DFT results

With r²SCAN, we obtain for the Co-Ni-Al compound CoNi2Al8 (space group P-1) a volume of the conventional unit cell of 163.5 Å³ and a number of formula units Z of 1.